DFT results

La3Sb2Te3 (P63/mcm), face: (0 0 1) by GGA-PBEsol => {001} Wulff area fraction 23 %
Li2Ni2B (Pbam) by r²SCAN => {001} Wulff area fraction 41 %